Calculated properties

With DFT-LDA, we obtain for a neutral calcium-on-copper antisite defect (site 1 of 3) in Ca2Cu4GaSi3 in No. 115 (30-atom simulation cell, with respect to the elemental phases) (remark: doubtful: it includes the strain energy of another functional's geometry) a formation energy of 1.36 eV.
With r2SCAN meta-GGA, we obtain for Sr8Pd3In4N5 in Immm a nearest neighbours (Pd–N) of 1.92 Å, a nearest neighbours (Sr–N) of 2.47 Å and a nearest neighbours (In–In) of 3.07 Å.
With DFT (PBEsol), we obtain for ZnNbF6 in No. 225 ((001) in-plane biaxial strain of -0.5%) a volume of 15.7 Å³ per atom.
Calculations on SrHfP2 in No. 160 with r2SCAN meta-GGA yield a colour CIELAB (L*) of 68, a colour CIELAB (a*) of 5, a colour CIELAB (b*) of 15 and a colour CIELAB (C*) of 16.
With r2SCAN meta-GGA, we obtain for BaPtO3 (barium platinate) in No. 186 a mean phonon frequency (Ba) of 91 cm-1, a mean phonon frequency (Pt) of 192 cm-1 and a mean phonon frequency (O) of 437 cm-1.
With r2SCAN meta-GGA, we obtain for Pb4Zr3TiO12 (PZT 75/25) in No. 6 a refractive indices for light polarised (at θ = 51° from z and φ = 180° from x) of 2.324, a refractive indices for light polarised (along b) of 2.396 and a refractive indices for light polarised (at θ = 39° from z and φ = 0° from x) of 2.400.
With Boltzmann equation in PET-MAD, on a structure that the potential relaxed and DFT didn't, we obtain for Zn2Pt3O8 in R-3m (temperature: 300) a mean lattice thermal conductivity at 300 K by the Boltzmann equation in a learned potential of 23.10 W/(m K), a lattice thermal conductivity in its best direction at 300 K by the Boltzmann equation in a learned potential of 31.23 W/(m K), a lattice thermal conductivity in its worst direction at 300 K by the Boltzmann equation in a learned potential of 6.85 W/(m K), a ratio of the best direction's lattice thermal conductivity to the worst's at 300 K by the Boltzmann equation in a learned potential of 4.56, a mean lattice thermal conductivity with one isotope of each element at 300 K by the Boltzmann equation in a learned potential of 23.56 W/(m K) and a mean width of the phonons, as a share of their frequency, at 300 K by the Boltzmann equation in a learned potential of 1.49 %.
With r2SCAN meta-GGA, we obtain for Hf2TaB6 in No. 191 a colour CIELAB (L*) of 74, a colour CIELAB (a*) of 1, a colour CIELAB (b*) of 1 and a colour CIELAB (C*) of 2.
With r2SCAN meta-GGA, we obtain for the (001) surface of Sr2ScCrAsO3 in P4/nmm (ending in O over Sr) a surface energy of 0.92 J/m².
With r2SCAN meta-GGA, we obtain for ScIrSi in Pnma a permittivity at 633 nm (ε1) of 12 and a permittivity at 633 nm (ε2) of 15.
With r²SCAN shifted to the HSE06 gap, we obtain for NaAg3TiS4 in No. 215 a direct absorption at 589 nm of 0.00 per μm and an efficiency of an ideal solar cell 0.5 μm thick by direct absorption of 4.6 %.
With r²SCAN + SOC, we obtain for holes in Lu2Si2O7 (lutetium pyrosilicate) in No. 96 (remark: The holes are so heavy that they may hop rather than move in bands, which the calculation assumes) a Seebeck coefficient at 600 K (doping 1e+18 per cm³) of 847 μV/K, a Seebeck coefficient at 600 K (doping 1e+19 per cm³) of 649 μV/K, a Seebeck coefficient at 600 K (doping 1e+20 per cm³) of 450 μV/K and a Seebeck coefficient at 600 K (doping 1e+21 per cm³) of 251 μV/K.